Calculated properties

According to r²SCAN + SOC, Hf1 P2 (Pnma, No. 62) (remark: The undoped crystal's own electrons and holes change the coefficient by 10 μV/K or more up to 10²¹ per cm³ at 300 K, up to 10²¹ at 600 K and up to 10²¹ at 900 K, and the second set's often at heavier doping and lower temperature too. Those values, of which some even have their sign reversed, hang on the overlap, and on giving electrons and holes the same relaxation time. r2SCAN can close a real gap. HSE06 gives these bands no gap) has a σc/τ (undoped, 300 K) of 40 ×10¹⁸ per Ω m s, a σc/τ (undoped, 600 K) of 42 ×10¹⁸ per Ω m s and a σc/τ (undoped, 900 K) of 45 ×10¹⁸ per Ω m s.
According to HSE06 + SOC, As1 Lu1 Pd1 (P-62m, No. 189) has an electrical conductivity per relaxation time σ/τ of the undoped material at 300 K of 39 ×10¹⁸ per Ω m s, an electrical conductivity per relaxation time σ/τ of the undoped material at 600 K of 43 ×10¹⁸ per Ω m s and an electrical conductivity per relaxation time σ/τ of the undoped material at 900 K of 49 ×10¹⁸ per Ω m s.
At the r²SCAN + SOC level, Mg1 O6 Pt3 (Cmmm, No. 65) (remark: The undoped crystal's own electrons and holes change the coefficient by 10 μV/K or more up to 10¹⁹ per cm³ at 600 K and up to 10²⁰ at 900 K, and the second set's often at heavier doping and lower temperature too. Those values hang on the gap, and on giving electrons and holes the same relaxation time. r2SCAN usually makes a gap too narrow. HSE06 gives these bands a gap of 1.21 eV) shows a σc/τ (undoped, 300 K) of 0.0028 ×10¹⁸ per Ω m s, a σc/τ (undoped, 600 K) of 0.83 ×10¹⁸ per Ω m s and a σc/τ (undoped, 900 K) of 6.3 ×10¹⁸ per Ω m s.
According to HSE06 + SOC, tetragonal TlInSe2 (I4/mcm) has an electrical conductivity per relaxation time σ/τ of the undoped material at 600 K of 0.00058 ×10¹⁸ per Ω m s and an electrical conductivity per relaxation time σ/τ of the undoped material at 900 K of 0.019 ×10¹⁸ per Ω m s.
At the r²SCAN + SOC level, Zn4OS3 (P-43m) shows an electrical conductivity per relaxation time σ/τ of the undoped material at 900 K of 0.00067 ×10¹⁸ per Ω m s.
According to r²SCAN + SOC, Au1 Cu1 Se4 (P2₁/m, No. 11) (remark: The undoped crystal's own electrons and holes change the coefficient by 10 μV/K or more up to 10¹⁹ per cm³ at 300 K, up to 10²⁰ at 600 K and up to 10²⁰ at 900 K, and the second set's often at heavier doping and lower temperature too. Those values, of which some even have their sign reversed, hang on the gap, and on giving electrons and holes the same relaxation time. r2SCAN usually makes a gap too narrow. HSE06 gives these bands a gap of 0.52 eV) has an intrinsic σ/τ along the most conductive axis at 600 K of 2.2 ×10¹⁸ per Ω m s, an intrinsic σ/τ along the most conductive axis at 900 K of 5.6 ×10¹⁸ per Ω m s, an intrinsic conductivity per relaxation time σ/τ at 300 K along the second most conductive axis of 0.13 ×10¹⁸ per Ω m s, an intrinsic conductivity per relaxation time σ/τ at 600 K along the second most conductive axis of 1.0 ×10¹⁸ per Ω m s and an intrinsic conductivity per relaxation time σ/τ at 900 K along the second most conductive axis of 2.5 ×10¹⁸ per Ω m s.
At the HSE06 + SOC level, Ag2 S2 Sn1 Te1 (Imm2, No. 44) shows an electrical conductivity per relaxation time σ/τ of the undoped material at 600 K of 0.00039 ×10¹⁸ per Ω m s and an electrical conductivity per relaxation time σ/τ of the undoped material at 900 K of 0.015 ×10¹⁸ per Ω m s.
At the r²SCAN + SOC level, Sc2 Te3 (P2₁/m, No. 11) (remark: The undoped crystal's own electrons and holes change the coefficient by 10 μV/K or more up to 10¹⁸ per cm³ at 300 K, up to 10¹⁹ at 600 K and up to 10²⁰ at 900 K, and the second set's often at heavier doping and lower temperature too. Those values hang on the gap, and on giving electrons and holes the same relaxation time. r2SCAN usually makes a gap too narrow. HSE06 gives these bands a gap of 0.56 eV) shows an electrical conductivity per relaxation time σ/τ of the undoped material at 300 K of 0.032 ×10¹⁸ per Ω m s, an electrical conductivity per relaxation time σ/τ of the undoped material at 600 K of 0.78 ×10¹⁸ per Ω m s and an electrical conductivity per relaxation time σ/τ of the undoped material at 900 K of 2.9 ×10¹⁸ per Ω m s.
At the r²SCAN + SOC level, Ba2GeAs2 (P21/c) (remark: The undoped crystal's own electrons and holes change the coefficient by 10 μV/K or more up to 10¹⁸ per cm³ at 600 K and up to 10¹⁹ at 900 K, and the second set's often at heavier doping and lower temperature too. Those values, of which some even have their sign reversed, hang on the gap, and on giving electrons and holes the same relaxation time. r2SCAN usually makes a gap too narrow. HSE06 gives these bands a gap of 0.91 eV) shows an intrinsic σ/τ along the most conductive axis at 600 K of 0.018 ×10¹⁸ per Ω m s, an intrinsic σ/τ along the most conductive axis at 900 K of 0.28 ×10¹⁸ per Ω m s, an intrinsic conductivity per relaxation time σ/τ at 600 K along the second most conductive axis of 0.0082 ×10¹⁸ per Ω m s, an intrinsic conductivity per relaxation time σ/τ at 900 K along the second most conductive axis of 0.13 ×10¹⁸ per Ω m s, a σ3/τ (undoped, 600 K) of 0.0071 ×10¹⁸ per Ω m s and a σ3/τ (undoped, 900 K) of 0.097 ×10¹⁸ per Ω m s.
According to HSE06 + SOC, Ag1 Cu2 Nb1 Se4 (P-42m, No. 111) has an intrinsic σ/τ along the a axis at 900 K of 2.6e-05 ×10¹⁸ per Ω m s and a σc/τ (undoped, 900 K) of 3.2e-05 ×10¹⁸ per Ω m s.
According to r²SCAN + SOC, Cd1 S1 (R3m, No. 160) has an electrical conductivity per relaxation time σ/τ of the undoped material at 900 K of 0.00026 ×10¹⁸ per Ω m s.
According to HSE06 + SOC, Ba2 Li1 Si3 (Fddd, No. 70) has an intrinsic σ/τ along the a axis at 300 K of 0.0059 ×10¹⁸ per Ω m s, an intrinsic σ/τ along the a axis at 600 K of 0.34 ×10¹⁸ per Ω m s, an intrinsic σ/τ along the a axis at 900 K of 1.5 ×10¹⁸ per Ω m s, an intrinsic electrical conductivity in the b direction divided by the relaxation time at 300 K of 0.0073 ×10¹⁸ per Ω m s, an intrinsic electrical conductivity in the b direction divided by the relaxation time at 600 K of 0.50 ×10¹⁸ per Ω m s and an intrinsic electrical conductivity in the b direction divided by the relaxation time at 900 K of 2.3 ×10¹⁸ per Ω m s.